Computed values

[r²SCAN+rVV10] tetragonal cobalt monoselenide [P4/nmm]: ε1 at 633 nm = 0.88, ε″(633 nm) = 11